With r2SCAN+rVV10, we obtain for Cl6OsSr (R-3m) an energy separation to the next valence band of the same spin of 0.49 eV.

Calculations on Br8K2PuSn (P2/m) with r2SCAN+rVV10 yield an energy separation to the next valence band of the same spin of 0.00 eV.

Calculations on RbCoRhSe3 (P21/m) with r²SCAN yield an energy separation to the next valence band of the same spin of 0.05 eV.

Calculations on sarrabusite (Cl4CuO12Pb5Se4) with r²SCAN yield an energy separation to the next valence band of the same spin of 0.00 eV.

With r2SCAN+rVV10, we obtain for NdPuRb2Te4 (P2/m) an energy separation to the next valence band of the same spin of 0.02 eV.

Calculations on Cs2IrO6Sr2 (C2/m) with r²SCAN yield an energy separation to the next valence band of the same spin of 0.01 eV.

With r²SCAN, we obtain for GdYZn2As2O2 (P4mm) an energy separation to the next valence band of the same spin of 0.00 eV.

With r²SCAN, we obtain for Cs2F8Ru (C2/m) an energy separation to the next valence band of the same spin of 0.17 eV and an absolute VBM↑–VBM↓ separation of 0.20 eV.

Calculations on AgCeEuSeTe2 (Cmcm) with r2SCAN+rVV10 yield an energy separation to the next valence band of the same spin of 0.00 eV and an absolute VBM↑–VBM↓ separation of 0.88 eV.

With r2SCAN+U, we obtain for 21R-Ba7Ca2Mn5O20 an energy separation to the next valence band of the same spin of 0.13 eV.

Calculations on Br6Na2Re (R-3) with r2SCAN+rVV10 yield an energy separation to the next valence band of the same spin of 0.12 eV.

With r²SCAN, we obtain for Cu2IrLi2O6 (C2/m) an energy separation to the next valence band of the same spin of 0.12 eV.

With r²SCAN, we obtain for CoKRhSe3 (P2_1/m) an energy separation to the next valence band of the same spin of 0.01 eV.

With r2SCAN+U, we obtain for Br8Cu2NaU (P-1) an energy separation to the next valence band of the same spin of 0.09 eV.

With r2SCAN+U+rVV10, we obtain for FeAuBrCl3 (P1) an energy separation to the next valence band of the same spin of 0.14 eV.

Calculations on Ag2ClF2 (Fddd) with r²SCAN yield an energy separation to the next valence band of the same spin of 0.00 eV.

With r2SCAN+U, we obtain for AsNiO3 (P1) an energy separation to the next valence band of the same spin of 0.17 eV.

Calculations on Ca3Fe4V6O24 (P-1) with r2SCAN+U yield an energy separation to the next valence band of the same spin of 0.01 eV.

With r2SCAN+U, we obtain for LiPbCrO4 (Imma) an energy separation to the next valence band of the same spin of 0.00 eV.

Calculations on BCl12Sc7 (R3) with r²SCAN yield an energy separation to the next valence band of the same spin of 0.06 eV.

Calculations on MnSe4Zn3 (P-43m) with r²SCAN yield an energy separation to the next valence band of the same spin of 0.00 eV.

Calculations on Ba4MnN4 (P-1) with r²SCAN yield an energy separation to the next valence band of the same spin of 0.05 eV.

With r2SCAN+U, we obtain for CoMg2Na3O6 (C2/m) an energy separation to the next valence band of the same spin of 0.00 eV.

Calculations on Co2O7Ta2 (C2/m) with r2SCAN+U yield an energy separation to the next valence band of the same spin of 0.06 eV.